Calculated properties

## monoclinic La$_{3}$Ag$_{2}$Ga$_{4}$ (C2/m)
DFT (r2SCAN) results
ε$_{2}$ at 0.5 eV excluding the intraband (Drude) term: 36
ε$_{2}$ at 0.75 eV excluding the intraband (Drude) term: 22
ε$_{2}$ at 1 eV excluding the intraband (Drude) term: 36
ε$_{2}$ at 1.25 eV excluding the intraband (Drude) term: 37
ε$_{2}$ at 1.5 eV excluding the intraband (Drude) term: 29
ε$_{2}$ at 2 eV excluding the intraband (Drude) term: 22

## monoclinic ZrO2 (P21/c), Sc on Zr's site next to interstitial F
hybrid DFT (HSE06) results
remark: Sc_Zr–F_i can rearrange into a lower defect; F_i can rearrange into a lower defect
pairing energy (E$_{F}$ at midgap, > 0 is attractive): -0.08 eV
pairing energy (E$_{F}$ at the CBM, > 0 is attractive): -0.08 eV

## tellurium (10-10) [P3$_{1}$21] on lanthanum copper oxyselenide (100) [P4/nmm]
r²SCAN+rVV10 with HSE06 band edges results
valence band offset E$_{v}$(Te) − E$_{v}$(LaCuOSe): 0.133 eV
conduction band offset E$_{c}$(Te) − E$_{c}$(LaCuOSe): -2.08 eV

## monoclinic NaNb$_{3}$O$_{8}$ (sodium triniobate) (C2/c)
hybrid DFT (HSE06) results
computed band gap: 4.47 eV

## tetragonal La$_{2}$MoO$_{6}$ (I-42m), (101) slab, terminated by La over O
DFT (r2SCAN) results
E − E$_{VBM}$ of occupied surface states: 0.22 eV
mean of the two principal surface stresses (tension positive): 1.9 N/m

## tetragonal Y$_{2}$PdPt$_{3}$Al$_{4}$ (P-4m2)
DFT (r2SCAN) results
computed band gap including spin-orbit coupling: 0.00 eV

## Zr2MoAu (P4/mmm), +1.5% shear strain between [100] and [001]
hybrid DFT (HSE06) results
DOS within ~0.2 eV of E$_{F}$: 0.607 states/eV per atom
Fermi-surface average of v$_{F}$: 4.689 10⁵ m/s
E$_{strained}$ − E$_{unstrained}$: 0.073 meV/atom
shear stress: 0.298 GPa

## NbCoTe2 (Cmce), sheet, 1 layer
r²SCAN+D3(BJ) results
cleavage energy E$_{cl}$: 0.50 J m⁻²

## Mg$_{x}$Zn$_{1-x}$WO$_{4}$ (x = 0.75) (P2/c), random solid solution
hybrid DFT (HSE06) results
computed band gap including spin-orbit coupling: 4.72 eV
computed min. direct gap: 4.80 eV
computed band gap bowing parameter: 0.18 eV

## amorphous O$_{0.6}$Y$_{0.4}$, native O interstitial
hybrid DFT (HSE06) results
remark: this method missed its lab check; a learned potential made the glass
σ of the vertical level E − E$_{V}$ over sites, q = -1 → -2: 0.46 eV

## orthorhombic YPtAl$_{4}$ (Cmcm)
DFT (r2SCAN) results
avg. Bader vol. (Y): 16.1 Å³
avg. Bader vol. (Pt): 36.1 Å³
avg. Bader vol. (Al): 14.5 Å³

## HgCd2Se2S (Cmc21)
r²SCAN+rVV10 shifted to the HSE06 gap results
computed E$_{onset}$ − E$_{g}$: 0.05 eV
photon energy at which the direct absorption coefficient reaches 10 μm⁻¹: 2.63 eV
coefficient of direct absorption for 589 nm light: 7.3 per μm
ideal solar cell efficiency for a 0.5 μm thick absorber with direct absorption only: 31.6 %

## LaNiSn3 (I4mm)
DFT (r2SCAN) results
shear modulus of elasticity: 25.8 GPa
E-modulus: 69.3 GPa
Poisson's ratio: 0.35
ρ: 7.64 g/cm^3
bulk modulus under hydrostatic loading: 74.7 GPa
elastic anisotropy index Aᵁ: 0.60

## monoclinic Ag$_{2}$CdSiO$_{4}$ (Pc)
r²SCAN+rVV10 results
B$_{0}$: 78 GPa

## I4/mmm Rb2HgO2(001) on Fd-3m Ge(100)
r²SCAN+rVV10 results
interface separation energy: 0.94 J m⁻²
minimum distance across the interface d$_{min}$: 1.71 Å
interface dipole Δ: -1.76 eV

## lanthanum oxide (0001) [P-3m1] with a lanthanum bismuthide (100) [Fm-3m] overlayer
r²SCAN+rVV10 results
remark: this method failed a lab check: work of separation
interface separation energy: 1.19 J m⁻²